Simulation summary

- Sb8Te9 [R-3m], holes: HSE06 + SOC S (600 K, doping 1e+19 cm⁻³) 27 μV/K, S (600 K, doping 1e+20 cm⁻³) 86 μV/K, S (600 K, doping 1e+21 cm⁻³) 53 μV/K